First-principles data

PBEsol run on MgAuIn in F-43m finished: heat of formation = -0.41 eV/atom
HSE06 run on Rb2Cd2H4ClF in I4/mmm (remark: doubtful: it includes the strain energy of another functional's geometry) finished: heat of formation = -0.67 eV/atom
r²SCAN+rVV10 run on Sc2Te3 in Immm, no spin finished: heat of formation = -1.41 eV/atom
r²SCAN+rVV10 run on Ra3AsBr3 in Pm-3m finished: heat of formation = -2.01 eV/atom
WC run on TiHfSb in I4/mmm (remark: doubtful: it includes the strain energy of another functional's geometry) finished: heat of formation = -0.42 eV/atom
r²SCAN run on CaCuAlSi2 in I-4m2 finished: heat of formation = -0.37 eV/atom
PBEsol run on ZrTi2VGe2 in P4mm finished: heat of formation = -0.54 eV/atom
HSE06+D3 run on FeB-type TiSi in Pnma finished: heat of formation = -0.94 eV/atom [measured: formation enthalpy = -39.2 kcal/mol (298 K)]
r²SCAN run on Zn2Ga3Al2 in Immm finished: heat of formation = 0.10 eV/atom
r²SCAN run on Ca5Pa3N8 in R-3m finished: heat of formation = -1.64 eV/atom
r²SCAN+rVV10 run on PdSiTe3 in C2/m finished: heat of formation = -0.18 eV/atom
r²SCAN+rVV10 run on PdGaS3 in P42/m finished: heat of formation = -0.55 eV/atom
r²SCAN+rVV10 run on Eu3SbN in Pm-3m finished: heat of formation = -1.29 eV/atom
LDA run on Ni3Ag2Cu2 in C2/m (remark: doubtful: it includes the strain energy of another functional's geometry) finished: heat of formation = 0.17 eV/atom
r²SCAN run on Sr2Ga3Si in Fmmm finished: heat of formation = -0.61 eV/atom
HSE06 run on KGdTe2 in R-3m (remark: doubtful: it includes the strain energy of another functional's geometry) finished: heat of formation = -1.59 eV/atom